Simulation summary

PET-OMAD-S (machine-learned potential) gives GaAlP2 (Pmmn) a unit cell volume of 129.5 Å³ and a number of formula units Z of 2.
PET-OMAD-S+D3(BJ) (machine-learned potential) predicts that PtSnTiS6 (R3) (remark: doubtful: it relaxed to a cell whose proportions differ from the given one's by over 8%) has a unit cell volume (hexagonal axes, 27 atoms) of 497.8 Å³.
DFT-r2SCAN gives In2Pd3W15 (P4/mmm) a cell volume of 323.8 Å³ and a number of formula units Z of 1.
DFT-r2SCAN predicts that Tl2KCsF4 (P2/m) has a volume of the conventional unit cell of 178.8 Å³ and a number of formula units Z of 1.
DFT-PBEsol predicts that InLi2RbF6 (R-3) has a volume of the conventional unit cell (hexagonal axes) of 475.2 Å³, a number of atoms in the cell of 30 and a volume per atom of 15.84 Å³.
DFT-PBEsol predicts that Bi3Ga3Cd3SeS2 (Cm) has a unit-cell volume of 688.1 Å³, a number of formula units Z of 2 and a volume per atom of 28.67 Å³.
rev-vdW-DF2 gives TiSnTe4 (P-3m1) a unit cell volume (Z = 1) of 177.3 Å³ and a volume per atom of 29.55 Å³.
DFT-r2SCAN gives Ti3Ca5F16 (F222) a unit cell volume of 1208 Å³ and a number of formula units Z of 4.
RPBE predicts that In5CoCe (P4/mmm) has a cell volume V (Z = 1) of 168.8 Å³.
DFT-PBEsol gives AlFeRu2 (Fm-3m) (remark: not the ground state) a cell volume V (Z = 4) of 205.2 Å³ and a volume per atom of 12.82 Å³.
MACE-MPA-0 (machine-learned potential) predicts that β-Ga2O3 (C2/m) has a unit cell volume (20 atoms) of 218.6 Å³.
MACE-MPA-0 (machine-learned potential) predicts that BiLiO3 (R-3c) has a unit cell volume (hexagonal axes, 30 atoms) of 374.8 Å³ and a volume per atom of 12.49 Å³.
DFT-r2SCAN gives TiHf2SiO8 (I-4m2) a unit cell volume (Z = 2) of 272.9 Å³.
DFT-PBEsol predicts that GaBPSb (Pmm2) has a unit-cell volume of 74.41 Å³, a number of formula units Z of 1 and a volume per atom of 18.60 Å³.
PET-OMat-S (machine-learned potential) gives In3Sc2YN6 (C2) a cell volume V (24 atoms) of 308.2 Å³.
DFT-r2SCAN predicts that Th2Ge (I4/mcm) has a unit cell volume of 335.8 Å³ and a number of formula units Z of 4.